Cmce LaOS(201) on Fm-3m NaI(100) | r2SCAN+rVV10 | work per unit area to separate the interface into two free surfaces: 0.41 J m-2 | shortest nearest-neighbor distance across the interface: 2.28 Å | dipole potential step across the interface: -0.13 eV